Simulation summary

## WO2Cl2 (space group Pmc21), Cl vacancy
r2SCAN+rVV10 with HSE06 band edges results
remark: further charges may be stable
photoluminescence linewidth at room temperature for recombination of a valence-band hole with the defect in charge state 0: 0.52 eV